At the rVV10 level, rhombohedral ordered Ga₀.₅Al₀.₅As₀.₅Sb₀.₅ in R3m shows a cell volume V (hexagonal axes, 12 atoms) of 328.3 Å³.
According to GAM, In4N2PSb in P3m1 has a conventional cell volume of 188.9 Å³ and a number of atoms in the cell of 8.